{"formula": "SrBe9O10", "sg": "P3", "xc": "DFT-r2SCAN", "density [g/cm³]": 3.07, "cohesive energy [eV/atom]": 6.07}
{"formula": "Li2CrH4", "sg": "I4/mmm", "xc": "DFT-r2SCAN", "density [g/cm³]": 1.69, "cohesive energy [eV/atom]": 2.40}
{"formula": "BI3", "sg": "P63/m", "xc": "r2SCAN+rVV10", "density [g/cm³]": 4.28, "cohesive energy [eV/atom]": 2.73, "expt.": "density = 3.96 g/cm³ (298 K), cohesive energy = 2.38 eV per atom (heats of formation)"}
{"formula": "KNiPdF5", "sg": "Amm2", "xc": "r2SCAN+U", "density [g/cm³]": 4.51, "energy above competing phases [meV/atom]": 67}
{"formula": "Tl2NiMn2O6", "sg": "R-3", "xc": "r2SCAN+rVV10", "density [g/cm³]": 6.97, "cohesive energy [eV/atom]": 4.64}
{"formula": "ordered ScIn0.75Ga0.25", "sg": "I4/mmm", "xc": "DFT-PBE", "density [g/cm³]": 5.66, "cohesive energy [eV/atom]": 3.71, "states at Fermi level [per eV per atom]": 0.63}
{"formula": "strontium tetraborate", "sg": "Pmn21", "xc": "DFT-r2SCAN", "density [g/cm³]": 4.01, "cohesive energy [eV/atom]": 6.69, "expt.": "density = 4 g/cm³"}
{"formula": "KAsS2", "sg": "Cc", "xc": "r2SCAN+rVV10", "density [g/cm³]": 2.64, "cohesive energy [eV/atom]": 3.29}
{"formula": "SrPdAg", "sg": "P-6m2", "xc": "DFT-r2SCAN", "density [g/cm³]": 6.71, "energy above competing phases [meV/atom]": 68, "cohesive energy [eV/atom]": 3.33, "states at Fermi level [per eV per atom]": 0.30}
{"formula": "Ba3(BO3)2", "sg": "Cmc21", "xc": "DFT-r2SCAN", "density [g/cm³]": 4.45, "energy above competing phases [meV/atom]": 114, "cohesive energy [eV/atom]": 6.14}
{"formula": "Li5Fe3O8", "sg": "P2/m", "xc": "DFT-r2SCAN", "density [g/cm³]": 4.01, "energy above competing phases [meV/atom]": 18, "cohesive energy [eV/atom]": 4.67}
{"formula": "trisodium phosphate", "sg": "R3c", "xc": "DFT-r2SCAN", "density [g/cm³]": 2.71, "energy above competing phases [meV/atom]": 29, "cohesive energy [eV/atom]": 4.59, "expt.": "Na3PO4 (P-421c): cohesive energy = 3550.7 kJ/mol (enthalpy of atomisation at 298.15 K)"}